TPSS run on Sn2Mn6YGe4 in P-6m2 (remark: another spin order may be lower) finished: magnetic moment per formula unit = 12.0 μB
r2SCAN+rVV10 run on KPtBr3 in P21/c finished: magnetic moment per formula unit = 0.00 μB
HSEsol run on PbP2O6 in P-31m finished: magnetic moment per formula unit = 0.00 μB
r2SCAN run on Ca3Pd2Sn2 in Pbcm finished: magnetic moment per formula unit = 0.00 μB
r2SCAN run on Rb3TbF6 in I4/m (remark: 4f moments left out) finished: magnetic moment per formula unit = 0.00 μB
mBEEF run on GaFe8 in I4/mmm finished: magnetic moment per formula unit = 20.69 μB
r2SCAN+rVV10 run on C15H14CoN2O4 in P-1 finished: magnetic moment per formula unit = 0.00 μB
r2SCAN+rVV10 run on Zn6RhLi12 in R-3 finished: magnetic moment per formula unit = 0.00 μB